Computed values

Formula  Symmetry  Theory  Product of resistivity and electron mean free path in the ab plane [10⁻¹⁶ Ω m²]  out-of-plane (c-axis) ρλ product [10⁻¹⁶ Ω m²]  Poisson's ratio (Hill)  Polycrystalline longitudinal sound velocity [km s⁻¹]  Transverse sound velocity vt of the polycrystalline aggregate [km s⁻¹]  ΘD (elastic) [K]
RuNiCuAl3  P4mm  DFT (PBEsol)  9.715  14.36  0.284  6.493  3.564  507.8